Calculated properties

Rh3In2Sn [No. 164] was studied in r2SCAN meta-GGA, where its formation energy relative to the convex hull equals 58 meV per atom, its cohesive energy (E_coh) equals 4.51 eV/atom, its DOS at EF equals 0.67 per eV per atom, its unenhanced Sommerfeld coefficient γ equals 9.48 mJ/(mol K²), its ρ_calc equals 10.95 g/cc and its heat of formation with spin-orbit effects included equals -0.446 eV/atom.